Simulation summary

DFT-r2SCAN gives GdCu2O4 (I41/a) an effective hole mass parallel to the ab plane of 8.3 m0 and an effective hole mass along the crystallographic c axis of 4.0 m0.

r2SCAN+rVV10 with HSE06 band edges gives F_S in BiIn₃S₄ (Cc, No. 9) (4a site (0.37, 0.22, 0.07), most favorable growth conditions for the defect) a formation energy with the Fermi level at midgap of -0.49 eV.

G0W0+BSE gives MgO (F-43m) a RI at 589 nm (incl. excitons) of 1.738. In experiments on MgO (fcc, Fm-3m), the refractive index is 1.736 (at 589 nm).

DFT-HSE06 predicts that Ca₂Mg₂As₂O (I4/mmm, No. 139) has a calculated band gap E_g of 1.74 eV.

DFT-HSE06 gives BeZn₃Hg₂S₅Se (Cm, No. 8) a lowest Γ-point phonon frequency excluding acoustic modes (imaginary reported as negative) of 24.46 cm^-1.

DFT-r2SCAN gives LaCu₄Si₂ (Cmmm, No. 65) an interband contribution to ε_2 at 0.5 eV of 34, an interband contribution to ε_2 at 0.75 eV of 23, an interband contribution to ε_2 at 1 eV of 21, an interband contribution to ε_2 at 1.25 eV of 18, an interband contribution to ε_2 at 1.5 eV of 13 and an interband contribution to ε_2 at 2 eV of 14.

r2SCAN + spin-orbit coupling gives Sc₂TaMn₅B₂ (P4/mbm, No. 127) a local orbital moment on Ta for spin quantisation along the c axis of -0.049 μ_B and a μ_orb of Ta (spins ∥ a) of -0.055 μ_B.

DFT-r2SCAN predicts that a (10-11)-oriented Mn5Si3-type pentaniobium trisilicide surface (2 Nb termination above Si) has a vacuum work function of 3.80 eV.

r2SCAN+rVV10 predicts that the hexagonal NbN(10-11)/palmierite-type Ba₃V₂O₈(0001) interface, coincidence cell 3 (remark: this method failed a lab check: work of separation) has a work of separation of 1.28 J m-2.

r2SCAN+rVV10 gives CH5FO4PSc (P212121) a principal EFG component V_zz at the Sc site of 2.38 ×10²¹ V/m², an EFG asymmetry parameter η at the Sc site of 0.71, a Sc quadrupolar coupling magnitude of 12.7 MHz, a maximum scandium nuclear quadrupole resonance (NQR) frequency of 2.57 MHz, a principal EFG component V_zz at the C site of 0.27 ×10²¹ V/m² and an EFG asymmetry parameter η at the C site of 0.52.

DFT-r2SCAN gives monoclinic Nb₁₂WO₃₃ (remark: signs depend on the cell's orientation) a piezoelectric matrix element e34 (stress-charge form) of -0.01 C/m2 and a piezoelectric matrix element e36 (stress-charge form) of -0.05 C/m2.

DFT-r2SCAN gives Y₃AlN₂ (P6₃/mmc, No. 194) a calculated band gap E_g of 0.00 eV.